[PET-MAD-S 1.6 (machine-learned potential)] Sr4Se2BrCl3 [Cm]: conventional cell volume = 637.1 Å³, number of atoms in the cell = 20
[LDA] Ca1 Co1 Fe1 P2 [#119]: cell volume = 133.3 Å³, number of atoms in the cell = 10
[r2SCAN] Ir3 La1 Pt2 [#191]: cell volume V = 108.4 Å³, number of formula units Z = 1, volume per atom = 18.06 Å³
[HSE06] Na1 O28 S1 Ti7 V7 [#1]: volume of the unit cell (Z = 1) = 538.1 Å³, volume per atom = 12.23 Å³
[HSE12s] HfTiIr6 [Fm-3m]: unit cell volume = 465.8 Å³, number of atoms in the cell = 32
[r2SCAN+D3(BJ)] I1 La1 Pt1 [#164]: unit cell volume (6 atoms) = 194.6 Å³
[r2SCAN+D3(BJ)] Ga1 Na1 Se1 Te1 [#186]: cell volume V = 225.8 Å³, number of formula units Z = 2, volume per atom = 28.22 Å³
[r2SCAN+U+rVV10] Br4 I2 Rb2 W1 [#139]: volume of the unit cell = 631.8 Å³, number of atoms in the cell = 18
[LC-ωPBE] Al2 O3 [#194]: unit-cell volume = 89.74 Å³, number of atoms in the cell = 10, volume per atom = 8.974 Å³
[PBEsol] KAuS2O8 [P-1]: unit cell volume = 172.5 Å³, number of formula units Z = 1
[PBEsol] Y2SeH4 [R-3m]: cell volume V (hexagonal axes) = 254.0 Å³, number of atoms in the cell = 21, volume per atom = 12.09 Å³
[LDA] Se1 Sn2 Te1 [#166]: unit cell volume (hexagonal axes) = 336.0 Å³, number of formula units Z = 3
[r2SCAN+rVV10] Ag1 Ca1 Sb1 [#62]: unit cell volume = 294.6 Å³, number of formula units Z = 4
[PBEsol] Ag1 Au2 Cu2 [#12]: cell volume (Z = 2) = 147.9 Å³
[r2SCAN] In1 N3 Sc2 [#139]: volume of the conventional unit cell = 142.9 Å³, number of formula units Z = 2
[r2SCAN+SOC] Ca2PtRh3 [R-3m]: volume of the conventional unit cell (hexagonal axes) = 320.5 Å³, number of atoms in the cell = 18, volume per atom = 17.81 Å³
[PBEsol] Pb1 Se2 Zn1 [#123]: volume of the unit cell = 95.36 Å³, number of formula units Z = 1
[HSE06] Ca1 K1 P1 [#129]: conventional cell volume = 188.9 Å³, number of atoms in the cell = 6
[r2SCAN+rVV10] Ag1 Ba2 Ir1 N1 [#123]: cell volume V (5 atoms) = 124.8 Å³
[BLYP+D3] Ga1 In3 S2 Se2 [#160]: cell volume V (hexagonal axes) = 673.1 Å³, number of formula units Z = 3
[r2SCAN+D3(BJ)] Ru4Zr3Ge [Im-3m]: cell volume V = 256.1 Å³, number of atoms in the cell = 16
[r2SCAN] Co4 Pd5 [#139]: volume of the conventional unit cell (Z = 2) = 240.4 Å³
[PET-OMat-S (machine-learned potential)] CoS [P63/mmc] (remark: doubtful: it relaxed to a cell whose proportions differ from the given one's by over 8%): conventional cell volume = 189.4 Å³, number of formula units Z = 6
[r2SCAN] Zr5NbRu4 [P4/mmm]: unit-cell volume (Z = 1) = 179.2 Å³
[rev-vdW-DF2] Na [#229]: conventional cell volume (2 atoms) = 73.71 Å³
[r2SCAN] V3In [Cmcm]: unit-cell volume (16 atoms) = 250.1 Å³, volume per atom = 15.63 Å³
[r2SCAN] Na3 S6 Tl2 U1 [#12]: unit cell volume = 578.4 Å³, number of formula units Z = 2
[PET-OMat-S (machine-learned potential)] MgCd3Te4 [C2/m]: unit cell volume = 463.7 Å³, number of formula units Z = 2, volume per atom = 28.98 Å³
[PBE] CsKCl2 [R-3m]: unit cell volume (hexagonal axes) = 457.0 Å³, number of formula units Z = 3
[PBEsol] Al5 In3 P6 Sb2 [#160]: volume of the conventional unit cell (hexagonal axes) = 1161 Å³, number of formula units Z = 3, volume per atom = 24.19 Å³
[r2SCAN+rVV10] Mg1 O2 Zn1 [#31]: volume of the conventional unit cell = 187.6 Å³, number of formula units Z = 4
[PET-OMat-S (machine-learned potential)] Cu1 Ga1 Si1 [#215]: unit cell volume = 193.7 Å³, number of atoms in the cell = 12